{"compound": "Sc2HfRu2", "space_group": "Cmmm", "method": "r2SCAN meta-GGA", "convex hull distance ΔE_hull [meV/atom]": 77, "cohesive energy of the solid [eV/atom]": 5.98, "DOS at the Fermi level [per eV per atom]": 0.40, "bare electronic specific heat coefficient γ [mJ/(mol K²)]": 4.75, "theoretical density [g/cm3]": 7.99, "ΔE_f with SOC [eV/atom]": -0.579}
{"compound": "AlIn2Au8", "space_group": "Immm", "method": "r2SCAN meta-GGA", "convex hull distance ΔE_hull [meV/atom]": 18, "cohesive energy of the solid [eV/atom]": 3.43, "DOS at the Fermi level [per eV per atom]": 0.27, "bare electronic specific heat coefficient γ [mJ/(mol K²)]": 7.0, "theoretical density [g/cm3]": 14.89, "ΔE_f with SOC [eV/atom]": -0.184}
{"compound": "Ba3PdAu3", "space_group": "Imm2", "method": "r2SCAN meta-GGA", "convex hull distance ΔE_hull [meV/atom]": 12, "cohesive energy of the solid [eV/atom]": 3.68, "DOS at the Fermi level [per eV per atom]": 0.50, "bare electronic specific heat coefficient γ [mJ/(mol K²)]": 8.19, "theoretical density [g/cm3]": 8.50, "ΔE_f with SOC [eV/atom]": -0.743}
{"compound": "Rh6Ga2B", "space_group": "Fm-3m", "method": "r2SCAN meta-GGA", "convex hull distance ΔE_hull [meV/atom]": 49, "cohesive energy of the solid [eV/atom]": 5.33, "DOS at the Fermi level [per eV per atom]": 0.66, "bare electronic specific heat coefficient γ [mJ/(mol K²)]": 13.95, "theoretical density [g/cm3]": 10.64}
{"compound": "B19 TiAu", "space_group": "Pmma", "method": "r2SCAN meta-GGA", "convex hull distance ΔE_hull [meV/atom]": 0.0, "cohesive energy of the solid [eV/atom]": 4.53, "DOS at the Fermi level [per eV per atom]": 0.77, "bare electronic specific heat coefficient γ [mJ/(mol K²)]": 3.62, "theoretical density [g/cm3]": 12.05, "ΔE_f with SOC [eV/atom]": -0.520}
{"compound": "Rh6Sr3As5", "space_group": "Pmmn", "method": "r2SCAN meta-GGA", "convex hull distance ΔE_hull [meV/atom]": 21, "cohesive energy of the solid [eV/atom]": 4.59, "DOS at the Fermi level [per eV per atom]": 0.41, "bare electronic specific heat coefficient γ [mJ/(mol K²)]": 13.6, "theoretical density [g/cm3]": 7.82}
{"compound": "AmPd2Au3", "space_group": "P6/mmm", "method": "r2SCAN meta-GGA", "convex hull distance ΔE_hull [meV/atom]": 0.0, "cohesive energy of the solid [eV/atom]": 3.96, "DOS at the Fermi level [per eV per atom]": 0.67, "bare electronic specific heat coefficient γ [mJ/(mol K²)]": 9.54, "theoretical density [g/cm3]": 14.68, "ΔE_f with SOC [eV/atom]": -0.516}
{"compound": "InCoTiHf", "space_group": "P4mm", "method": "r2SCAN meta-GGA", "convex hull distance ΔE_hull [meV/atom]": 77, "cohesive energy of the solid [eV/atom]": 4.81, "DOS at the Fermi level [per eV per atom]": 0.46, "bare electronic specific heat coefficient γ [mJ/(mol K²)]": 4.32, "theoretical density [g/cm3]": 9.51, "ΔE_f with SOC [eV/atom]": -0.268}